First-principles data

CoNi2Si6 [Immm] was studied in CHGNet 0.3.0 (machine-learned potential), where its conventional cell volume (18 atoms) equals 236.3 Å³. BaSr2Ti3O9 [P-3m1] was studied in DFT-PBE, where its unit cell volume equals 187.0 Å³, its number of atoms in the cell equals 15 and its volume per atom equals 12.47 Å³. LaAs₂ [Cmce] was studied in DFT-PBEsol, where its unit cell volume (Z = 8) equals 578.9 Å³. Ga₃BP₄ [Amm2] was studied in DFT (r2SCAN), where its cell volume V (16 atoms) equals 287.7 Å³. Within MACE-MPA-0 (machine-learned potential), Fe2MnNi [P4/mmm] is found to have a conventional cell volume of 133.9 Å³, a number of atoms in the cell of 12 and a volume per atom of 11.15 Å³. NaHS [I4mm] was studied in SCAN, where its unit cell volume (6 atoms) equals 110.3 Å³ and its volume per atom equals 18.38 Å³. Within DFT-PBEsol, CaGeN₂ [I-42d] is found to have a volume of the conventional unit cell of 208.5 Å³, a number of formula units Z of 4 and a volume per atom of 13.03 Å³. Cs2Zn2SnTe4 [C2/m] was studied in r2SCAN+SOC, where its cell volume equals 656.3 Å³ and its number of formula units Z equals 2. Within hybrid DFT (HSE06), calcite-type VBO3 [R-3c] is found to have a volume of the conventional unit cell (hexagonal axes) of 268.2 Å³, a number of formula units Z of 6 and a volume per atom of 8.940 Å³. Bi₂MnCr₄ [I4/mcm] was studied in DFT-PBE, where its unit cell volume equals 481.9 Å³ and its number of formula units Z equals 4. CaSbO₂Cl [P2₁/m] was studied in DFT (r2SCAN), where its cell volume V (Z = 2) equals 191.1 Å³. Within PET-OMat-S (machine-learned potential), PdNi₅Co₈Fe₂ [Cm] is found to have a unit-cell volume (32 atoms) of 359.9 Å³. Within SCAN+rVV10, TlY₂RbS₄ [P-6m2] is found to have a volume of the unit cell of 210.6 Å³, a number of atoms in the cell of 8 and a volume per atom of 26.32 Å³. AlCuSSe [I2₁2₁2₁] was studied in DFT (r2SCAN), where its cell volume V equals 318.6 Å³, its number of atoms in the cell equals 16 and its volume per atom equals 19.92 Å³. Within r2SCAN+rVV10, Sc₃S₄ [C2/m] is found to have a unit cell volume (Z = 2) of 278.3 Å³ and a volume per atom of 19.88 Å³. Pt₂GeSi [Pmc2₁] was studied in DFT-PBEsol, where its volume of the conventional unit cell equals 124.4 Å³ and its number of atoms in the cell equals 8. Within DFT-PBEsol, FeRhGe [P-62m] is found to have a unit cell volume of 123.4 Å³, a number of formula units Z of 3 and a volume per atom of 13.71 Å³. Ga₂Au₂ScCa [P-3m1] was studied in DFT (r2SCAN), where its unit-cell volume (6 atoms) equals 121.1 Å³. Within BEEF-vdW, B₄AlSbP₂As₂ [Imm2] is found to have a unit cell volume of 305.6 Å³ and a number of formula units Z of 2. Within DFT (r2SCAN), CaCu5-type Fe₅Gd [P6/mmm] is found to have a unit cell volume of 90.78 Å³, a number of atoms in the cell of 6 and a volume per atom of 15.13 Å³. Within optB86b-vdW, Ag₂CO₃ [C2/c] is found to have a unit cell volume (Z = 4) of 308.4 Å³. Within r2SCAN+rVV10, Be₂GeSiAs₄ [C2] is found to have a volume of the unit cell (32 atoms) of 613.8 Å³. Within r2SCAN+rVV10, CsRbPaF7 [P2/c] is found to have a cell volume V of 413.4 Å³ and a number of formula units Z of 2. Within DFT (r2SCAN), ZrHf [P-6m2] is found to have a unit-cell volume of 45.86 Å³ and a number of atoms in the cell of 2. Nb2Ir2Au [P4/mbm] was studied in DFT (r2SCAN), where its volume of the conventional unit cell equals 168.9 Å³ and its number of formula units Z equals 2. Within DFT (r2SCAN), Y3SnSe2 [C2/c] is found to have a volume of the conventional unit cell of 628.8 Å³ and a number of atoms in the cell of 24. Within DFT-PBE, PtKCs [Pnma] is found to have a volume of the conventional unit cell (Z = 4) of 451.1 Å³. Pd₆NiCa [Fm-3m] was studied in DFT (r2SCAN), where its volume of the conventional unit cell (32 atoms) equals 494.4 Å³. Within r2SCAN+rVV10, As₂O₃ [Fdd2] is found to have a unit cell volume (40 atoms) of 668.4 Å³ and a volume per atom of 16.71 Å³. Within MACE-MPA-0 (machine-learned potential), SnAgAu₂ [P-6m2] is found to have a unit cell volume of 90.65 Å³, a number of atoms in the cell of 4 and a volume per atom of 22.66 Å³. Within r2SCAN+rVV10, ZrHfO₄ [Pmmn] is found to have a unit cell volume (12 atoms) of 133.1 Å³ and a volume per atom of 11.09 Å³. body-centered cubic Ag was studied in DFT (r2SCAN), where its cell volume (2 atoms) equals 34.91 Å³ and its volume per atom equals 17.45 Å³.